At the PET-OMAD-S (machine-learned potential) level, chalcopyrite InCuTe2 shows a cell volume (16 atoms) of 475.9 Å³ and a volume per atom of 29.75 Å³.
At the r2SCAN meta-GGA level, AuAgRbCs (F-43m) shows a cell volume of 620.0 Å³, a number of formula units Z of 4 and a volume per atom of 38.75 Å³.